Calculated properties

crystal, symmetry, case, functional, result
Hf2Sr3O7, Cmcm, -, r2SCAN, ΔH_f -3.53 eV atom⁻¹
NaCs2C6N9, P6_3/m, "(10-10) surface, outermost layer N, subsurface Cs2C2N2", r2SCAN, position of filled surface states above the valence band edge 0.20 eV; mean in-plane tensile surface stress 0.0 N/m
La2YO3, P-3m1, -, r2SCAN, total e–ph coupling constant 0.92; percentage of the electron-phonon coupling constant λ from the three lowest branches 39 %; T_c 10 K; superconducting critical temperature T_c (anisotropic calculation) 11 K; Tc (McMillan) 11 K; Allen-Dynes superconducting critical temperature 11 K
Hg2MgRb3F9, P-3m1, -, r2SCAN, "E_g (r2SCAN, no SOC) 2.55 eV"